According to r²SCAN, CoAc2N2 (I4/mmm) has a net moment of 0.00 μB per atom.

At the r2SCAN+rVV10 with HSE06 band edges level, the Pnma Cs2S(100)/I-42d CuGaSe2(103) heterojunction shows a valence offset (film less substrate) of 0.742 eV and a conduction offset (film less substrate) of 2.60 eV.